Crystal & Space group & Case & Method & Remark & Result & measured \\
\hline
Bi$_{12}$MnO$_{20}$ & C2 & - & r²SCAN+U & - & shortest Mn–O bond length 1.75 Å; shortest Bi–O bond length 2.07 Å & - \\
ZrPt$_2$S$_2$Se$_4$ & C2/m & - & rVV10 & - & calculated E$_g$ (direct) 0.681 eV & - \\
Y3Rh9Si2Bi3 & P-62m & - & r²SCAN & - & cell volume per atom 17.7 Å³ per atom & - \\
Mo3Fe8Ru & P3m1 & - & r²SCAN & - & orbital-resolved DOS at E$_F$ for Mo 4d (eV⁻¹ per Mo atom) 1.06; orbital-resolved DOS at E$_F$ for Fe 3d (eV⁻¹ per Fe atom) 0.80; orbital-resolved DOS at E$_F$ for Ru 4d (eV⁻¹ per Ru atom) 1.27 & - \\
ZnMn$_3$Cr$_8$S$_{16}$ & R3m & - & r²SCAN shifted to the HSE06 gap & - & calculated optical absorption onset relative to E$_g$ 0.27 eV; threshold energy for direct absorption of 10 per micrometer 2.64 eV; α at 589 nm (direct transitions only) 0.00 per μm; limiting efficiency of a 0.5-micrometre-thick solar cell based on the direct absorption spectrum 13.5 % & - \\
Ba2Co2PaO6 & R-3m & - & r²SCAN+U & - & n(Pa 5f) per atom summed over filled states 1.6; Pa 5f-band center vs. VBM (occupied states) -3.01 eV; n(O 2p) per atom summed over filled states 5.0; O 2p-band center vs. VBM (occupied states) -3.50 eV & - \\
KPbMoF$_6$ & P-31c & - & HSE & - & calculated electronic band gap 3.60 eV & - \\
K4ScNp3O12 & Im-3m & - & r²SCAN & - & hull distance 22 meV per atom; atomisation energy per atom 5.69 eV atom⁻¹; calculated density 6.17 g cm⁻³; formation enthalpy with spin-orbit coupling -2.999 eV atom⁻¹ & - \\
Cu3Ni4NbO12 & Im-3 & - & r²SCAN+U & - & highest zero-field quadrupole resonance frequency of the O nuclei 0.995 MHz & - \\
wurtzite InSb & - & tellurium atom occupying an antimony lattice site (TeSb) & r²SCAN+rVV10 with HSE06 band edges & - & (1+/0) thermodynamic transition level above the valence band edge 0.37 eV; (1+/0) thermodynamic transition level below the conduction band edge 0.00 eV & InSb (F-43m): defect level below the conduction band = 0.6 meV (for Te, shallow donor), defect level below the conduction band = 1 meV (for Te, shallow donor, approximate) \\
Ca2Cu6P5 & I4/mmm & (101) surface, ending in Cu over P, P, Cu and Ca & r²SCAN & - & isotropic part of the surface stress tensor (positive for tension) 1.4 N/m & - \\
Pb2HfTiO6 & Imm2 & at 8 GPa & HSE & - & softest optical mode frequency at q = 0 (negative if unstable) 41.21 cm⁻¹ & - \\
Tl$_5$GaI$_6$ & C2/m & - & r²SCAN+rVV10 & - & shortest Ga–I bond length 3.30 Å; shortest Tl–I bond length 3.44 Å & - \\
SbI$_3$Cl$_8$ & P-1 & - & r²SCAN+rVV10 shifted to the HSE06 gap & - & refractive index in the long-wavelength limit 2.15; electronic contribution to the dielectric constant 4.63; n at 589 nm 2.36; Δn (long-wavelength limit) 0.569; optical anisotropy Δn (589 nm) 0.783; threshold energy for direct absorption of 1 per micrometer 2.24 eV & - \\
Nb$_3$V$_3$Ir$_2$ & Pmm2 & - & r²SCAN & - & ε$_2$^inter(0.5 eV) 83; ε$_2$^inter(0.75 eV) 85; ε$_2$^inter(1 eV) 61; ε$_2$^inter(1.25 eV) 47; ε$_2$^inter(1.5 eV) 48; ε$_2$^inter(2 eV) 39 & - \\
a-Ge$_{34}$Te$_{45}$S$_{21}$ & - & - & r²SCAN+rVV10 & a learned potential made the glass & mass density (ρ) 4.732 g cm⁻³; elastic modulus 21.253 GPa; mean coordination number ⟨r⟩ 2.717; mean bond distance 2.534 Å; energy of formation -0.036 eV atom⁻¹ & - \\
Y$_3$CoSi$_3$ & C2/m & - & r²SCAN & - & net spin moment 0.00 μ_B/atom & - \\
Sr$_2$ScPt$_4$Si$_3$ & P-4m2 & - & r²SCAN & - & L* 72; CIELAB a* -1; b* 2; CIELAB chroma 2 & - \\
MoNi$_2$Si$_2$ & P4/mbm & - & r²SCAN & - & elastic shear modulus 122 GPa; Young's modulus E 312 GPa; Poisson's ratio σ 0.28; calculated density 7.56 g cm⁻³; K 233 GPa; A^U 0.10 & - \\
Na(H$_3$PO$_4$)(HSO$_4$) & P2$_1$ & (101) surface, top layer Na, then H & r²SCAN+rVV10 & - & out-of-plane displacement of outer sodium atoms (positive away from the slab centre) -0.41 Å & - \\
Lu$_6$Ge$_4$O$_{17}$ & P2/c & chlorine atom occupying an oxygen lattice site (ClO), at (0.49, 0.42, 0.61), Wyckoff 4g, synthesis conditions most conducive to this defect & r²SCAN with HSE06 band edges & - & defect formation energy at the valence band maximum (q = 0) 3.17 eV; defect formation energy at the valence band maximum (q = -1) 6.54 eV & - \\
V$_4$Mo & R-3m & - & r²SCAN & - & σ$_{abs}$/V for a small spherical nanoparticle in water at λ = 400–700 nm 10 μm²/μm³; σ$_{abs}$/V for a small spherical nanoparticle in water at λ = 700–1350 nm 4.6 μm²/μm³ & - \\
BaU2S5 & P21/c & - & r²SCAN & - & S 3p-band center vs. VBM (occupied states) -2.82 eV & - \\
Ag$_3$Ba$_2$S$_6$U & C2/m, No. 12 & - & HSE & - & calculated min. direct gap 2.06 eV & - \\
ZrW & R-3m & - & r²SCAN & - & calculated density 11.72 g cm⁻³; ΔE vs. competing phases 149 meV per atom; atomisation energy per atom 6.78 eV atom⁻¹; Fermi-level density of states 0.96 per eV per atom & - \\
alpha-quartz GeO$_2$ & - & complex of an aluminum atom occupying a germanium lattice site and a silicon atom occupying a germanium lattice site (AlGe–SiGe) & HSE & - & net spin moment at charge +1 2 μ_B; net spin moment at charge 0 1 μ_B; net spin moment at charge -1 0 μ_B & - \\
ScRh$_6$Ga$_5$ & Cmmm & - & r²SCAN & - & elastic tensor component C$_{11}$ 309 GPa; elastic tensor component C$_{12}$ 128 GPa; elastic tensor component C$_{13}$ 165 GPa; elastic tensor component C$_{22}$ 315 GPa; elastic tensor component C$_{23}$ 161 GPa; elastic tensor component C$_{33}$ 275 GPa & - \\
FrVO(PO$_4$) & P2$_1$2$_1$2$_1$ & - & r²SCAN+U & - & hull distance 0.0 meV per atom; calculated density 4.45 g cm⁻³; formation enthalpy with spin-orbit coupling -2.540 eV atom⁻¹ & - \\
BaCrAsO$_6$ & P312 & - & r²SCAN+U and HSE06 & - & elastic tensor component C$_{11}$ 244 GPa; elastic tensor component C$_{12}$ 120 GPa; elastic tensor component C$_{13}$ 54.4 GPa; elastic tensor component C$_{33}$ 127 GPa; elastic tensor component C$_{44}$ 35.9 GPa; elastic tensor component C$_{15}$ -22.2 GPa & - \\
La$_2$AlSi & Pmc2$_1$ & - & r²SCAN & - & n(La 5d) per atom summed over filled states 2.1; mean energy of the filled lanthanum 5d states measured from the Fermi level -1.51 eV; n(La 4f) per atom summed over filled states 0.1; mean energy of the filled lanthanum 4f states measured from the Fermi level -1.23 eV; n(Al 3p) per atom summed over filled states 2.1; mean energy of the filled aluminum 3p states measured from the Fermi level -1.90 eV & - \\
HfPdAgAl & F-43m & (110) surface, 9.1 Å film & HSE & - & workfunction 4.05 eV & - \\
amorphous Si59B41 oxide & - & - & r²SCAN+rVV10 & a learned potential made the glass; the cells have voids & phonon heat capacity C$_v$(500 K) in the harmonic approximation 1.05 J g⁻¹ K⁻¹; phonon heat capacity C$_v$(600 K) in the harmonic approximation 1.13 J g⁻¹ K⁻¹ & - \\